{"formula": "NaHF2", "sg": "Pnnm", "case": "at 300 K", "xc": "DFT-r2SCAN", "median MFP of heat-carrying phonons [nm]": 8.4, "median group velocity of heat-carrying phonons [km/s]": 2.4}
{"formula": "Na2NpPuN4", "sg": "P2/m", "case": "at 600 K", "xc": "DFT-r2SCAN", "median MFP of heat-carrying phonons [nm]": 9.3, "median group velocity of heat-carrying phonons [km/s]": 2.9, "κ-weighted median phonon relaxation time [ps]": 3.0}
{"formula": "BaSi(BO3)2", "sg": "R-3", "case": "at 300 K", "xc": "DFT-r2SCAN", "median MFP of heat-carrying phonons [nm]": 12, "median group velocity of heat-carrying phonons [km/s]": 3.5, "κ-weighted median phonon relaxation time [ps]": 5.0}
{"formula": "MnP-type PdSn", "case": "at 300 K", "xc": "DFT-r2SCAN", "median MFP of heat-carrying phonons [nm]": 13, "median group velocity of heat-carrying phonons [km/s]": 2.0, "κ-weighted median phonon relaxation time [ps]": 6.4}
{"formula": "CuMnO2", "sg": "C2/m", "case": "at 300 K", "xc": "r2SCAN+U", "median MFP of heat-carrying phonons [nm]": 80, "median group velocity of heat-carrying phonons [km/s]": 3.8, "κ-weighted median phonon relaxation time [ps]": 22}
{"formula": "Cu2MgO4", "sg": "R3m", "case": "at 300 K", "xc": "DFT-r2SCAN", "median MFP of heat-carrying phonons [nm]": 76, "median group velocity of heat-carrying phonons [km/s]": 3.7, "κ-weighted median phonon relaxation time [ps]": 19}
{"formula": "Zn3ScGaO6", "sg": "R3m", "case": "at 600 K", "xc": "DFT-r2SCAN", "median MFP of heat-carrying phonons [nm]": 29, "median group velocity of heat-carrying phonons [km/s]": 2.9, "κ-weighted median phonon relaxation time [ps]": 10}
{"formula": "ZnSiAsP", "sg": "Cc", "case": "at 300 K", "xc": "DFT-r2SCAN", "median MFP of heat-carrying phonons [nm]": 380, "median group velocity of heat-carrying phonons [km/s]": 3.2, "κ-weighted median phonon relaxation time [ps]": 110}
{"formula": "GdCuO3", "sg": "Pnma", "case": "at 600 K", "xc": "DFT-r2SCAN", "median MFP of heat-carrying phonons [nm]": 20, "median group velocity of heat-carrying phonons [km/s]": 2.7, "κ-weighted median phonon relaxation time [ps]": 7.3}
{"formula": "18H-SiC", "sg": "P3m1", "case": "at 600 K", "xc": "DFT-r2SCAN", "median MFP of heat-carrying phonons [nm]": 160, "median group velocity of heat-carrying phonons [km/s]": 6.6, "κ-weighted median phonon relaxation time [ps]": 15}
{"formula": "Ca5MnSe6", "sg": "C2/m", "case": "at 300 K", "xc": "r2SCAN+rVV10", "median MFP of heat-carrying phonons [nm]": 35, "median group velocity of heat-carrying phonons [km/s]": 2.4, "κ-weighted median phonon relaxation time [ps]": 14}
{"formula": "MoTeO6", "sg": "R-3", "case": "at 300 K", "xc": "DFT-r2SCAN", "median MFP of heat-carrying phonons [nm]": 33, "median group velocity of heat-carrying phonons [km/s]": 5.1, "κ-weighted median phonon relaxation time [ps]": 6.4}
{"formula": "Na3WO4Cl", "sg": "P4/nmm", "case": "at 300 K", "xc": "DFT-r2SCAN", "median MFP of heat-carrying phonons [nm]": 5.0, "κ-weighted median phonon relaxation time [ps]": 2.6}
{"formula": "Mo3Se4", "sg": "R-3", "case": "at 300 K", "xc": "DFT-r2SCAN", "median MFP of heat-carrying phonons [nm]": 56, "median group velocity of heat-carrying phonons [km/s]": 2.3, "κ-weighted median phonon relaxation time [ps]": 24}
{"formula": "Co3(BO3)2", "sg": "Pnnm", "case": "at 600 K", "xc": "r2SCAN+U", "median MFP of heat-carrying phonons [nm]": 12, "median group velocity of heat-carrying phonons [km/s]": 3.5, "κ-weighted median phonon relaxation time [ps]": 3.0}
{"formula": "MgRh2IrO6", "sg": "R3", "case": "at 600 K", "xc": "DFT-r2SCAN", "median MFP of heat-carrying phonons [nm]": 39, "median group velocity of heat-carrying phonons [km/s]": 3.4, "κ-weighted median phonon relaxation time [ps]": 11}